Calculated properties

Crystal; Space group; Theory; Result
C3GaTi2Zr2; P63/mmc; DFT (r2SCAN); "small-sphere absorption in water over the 400–700 nm range 15 μm²/μm³; small-sphere absorption in water over the 700–1350 nm range 5.4 μm²/μm³"
NH4Au(SCN)2; C2/c; hybrid DFT (HSE06); "calculated minimum vertical gap between the valence and conduction bands 3.51 eV; calculated band gap including spin-orbit coupling 3.31 eV; calculated SOC-corrected minimum direct gap 3.31 eV"